DFT results

formula  space group  system  method  result
OsTe2  Pnnm  temperature: 300, grain: 50  Boltzmann equation in PET-MAD, on a structure that the potential relaxed and DFT didn't  share of the lattice thermal conductivity that is tunnelling between modes at 300 K by the Boltzmann equation in a learned potential 0.0 %; share of the heat-carrying phonons' scattering that is by four-phonon collisions at 300 K by the Boltzmann equation in a learned potential 5 %; free path beyond which half of the heat is carried at 300 K by the Boltzmann equation in a learned potential 73.0 nm; mean lattice thermal conductivity in grains of 50 nm at 300 K by the Boltzmann equation in a learned potential 9.53 W/(m K)
LaOI  P4/nmm  temperature: 300  Boltzmann equation in PET-MAD, on a structure that the potential relaxed and DFT didn't  share of the lattice thermal conductivity that is tunnelling between modes at 300 K by the Boltzmann equation in a learned potential 2 %; share of the heat-carrying phonons' scattering that is by four-phonon collisions at 300 K by the Boltzmann equation in a learned potential 11 %; free path beyond which half of the heat is carried at 300 K by the Boltzmann equation in a learned potential 13.2 nm
SrBr2  Fm-3m  temperature: 300  Boltzmann equation in PET-MAD, on a structure that the potential relaxed and DFT didn't  share of the lattice thermal conductivity that is tunnelling between modes at 300 K by the Boltzmann equation in a learned potential 11 %; share of the heat-carrying phonons' scattering that is by four-phonon collisions at 300 K by the Boltzmann equation in a learned potential 11 %; free path beyond which half of the heat is carried at 300 K by the Boltzmann equation in a learned potential 8.0 nm
TaAuS2  P63/mmc  temperature: 300  Boltzmann equation in PET-MAD, on a structure that the potential relaxed and DFT didn't  share of the lattice thermal conductivity that is tunnelling between modes at 300 K by the Boltzmann equation in a learned potential 0.0 %; share of the heat-carrying phonons' scattering that is by four-phonon collisions at 300 K by the Boltzmann equation in a learned potential 17 %; free path beyond which half of the heat is carried at 300 K by the Boltzmann equation in a learned potential 133.8 nm
Bi2CdS3Cl2  C2/m  temperature: 300  Boltzmann equation in PET-MAD, on a structure that the potential relaxed and DFT didn't  share of the lattice thermal conductivity that is tunnelling between modes at 300 K by the Boltzmann equation in a learned potential 27 %; share of the heat-carrying phonons' scattering that is by four-phonon collisions at 300 K by the Boltzmann equation in a learned potential 17 %; free path beyond which half of the heat is carried at 300 K by the Boltzmann equation in a learned potential 4.5 nm